Computed values

r2SCAN+U run on NaCuO2 (C2/m) finished: cell volume = 90.72 Å³, number of atoms in the cell = 8
r2SCAN run on Sr6PdAg5 (Cmmm) finished: cell volume = 691.2 Å³, number of formula units Z = 2, volume per atom = 28.80 Å³
MACE-MPA-0+D3(BJ) (machine-learned potential) run on lithium formate monohydrate (LiCH3O3) finished: cell volume (32 atoms) = 318.6 Å³
rVV10 run on BaMnSi (P4/nmm) finished: cell volume = 163.9 Å³, number of formula units Z = 2, volume per atom = 27.31 Å³
r2SCAN+rVV10 run on CuFeO(AsO4) (C2/c) finished: cell volume (32 atoms) = 373.4 Å³
r2SCAN run on AcGaTeO6 (P312) finished: cell volume = 126.0 Å³, number of atoms in the cell = 9
PBEsol run on AgCu2Sn (F-43m) finished: cell volume = 248.7 Å³, number of atoms in the cell = 16
HSE06 run on NaLiH2Se2 (Pnn2) finished: cell volume (12 atoms) = 269.2 Å³
r2SCAN+rVV10 run on Lu3As2Se (Immm) finished: cell volume = 267.8 Å³, number of atoms in the cell = 12
PBE run on EuCo2Si2 (I4/mmm) finished: cell volume (10 atoms) = 153.8 Å³
PBEsol run on willemite-II Si3N4 (I-43d) finished: cell volume (28 atoms) = 269.2 Å³
r2SCAN run on Heusler LiPd2Ga (Fm-3m) finished: cell volume = 217.0 Å³, number of atoms in the cell = 16
r2SCAN+rVV10 run on Y2BiO5 (P21) finished: cell volume (Z = 4) = 461.4 Å³
MS1 run on BaB2ZrO6 (R-3) finished: cell volume (hexagonal axes) = 400.4 Å³, number of atoms in the cell = 30
HSE06 run on Zn2Sn3O8 (P4332) finished: cell volume = 652.6 Å³, number of atoms in the cell = 52
r2SCAN run on VTcBr2Cl4 (C2) finished: cell volume (16 atoms) = 410.2 Å³, volume per atom = 25.64 Å³
PET-OMAD-S+D3(BJ) (machine-learned potential) run on CdZrO2Br2 (P4mm) finished: cell volume (6 atoms) = 105.9 Å³, volume per atom = 17.64 Å³
PBEsol run on tetragonal BaTiO3 finished: cell volume = 63.28 Å³, number of formula units Z = 1
r2SCAN+SOC run on VGe2W3 (P4/mmm) finished: cell volume (Z = 1) = 89.64 Å³
PBEsol run on GeSi3 (P-4m2) finished: cell volume = 83.06 Å³, number of atoms in the cell = 4
r2SCAN+rVV10 run on Pd8RhSe15 (P1) finished: cell volume (24 atoms) = 471.1 Å³, volume per atom = 19.63 Å³
r2SCAN run on MnPtNi4 (P2/m) finished: cell volume = 71.48 Å³, number of formula units Z = 1
mBEEF run on NbVMo2 (Fm-3m) finished: cell volume (16 atoms) = 244.3 Å³, volume per atom = 15.27 Å³
PBEsol run on In2GaAl2Sb5 (Cm) finished: cell volume = 623.5 Å³, number of atoms in the cell = 20
r2SCAN run on NiPt3 (P4/mmm) finished: cell volume = 56.92 Å³, number of formula units Z = 1
PBEsol run on BeTe (F-43m) finished: cell volume (Z = 4) = 176.8 Å³
GFN1-xTB (tight binding) run on Si7C6Ge (R3m) finished: cell volume (hexagonal axes) = 551.7 Å³, number of formula units Z = 3
rev-vdW-DF2 run on Ta2WMoSe8 (P-6m2) finished: cell volume = 256.0 Å³, number of atoms in the cell = 12
PBEsol run on AuAg2In (P-3m1) finished: cell volume (Z = 1) = 72.85 Å³
optB86b-vdW run on SnICl (Pnma) finished: cell volume (12 atoms) = 372.6 Å³, volume per atom = 31.05 Å³
r2SCAN run on PdAg3H (P4/mmm) finished: cell volume (5 atoms) = 70.25 Å³
AM05 run on WO3 (Pm-3m) finished: cell volume = 55.24 Å³, number of atoms in the cell = 4, volume per atom = 13.81 Å³